Computed values

Task: estimate the DFT-r2SCAN result for barium lead gallium oxide (BaPbGa4O8) (Pm).
Answer: mean bond length between the Ga site and its 4 nearest neighbours 1.848 angstrom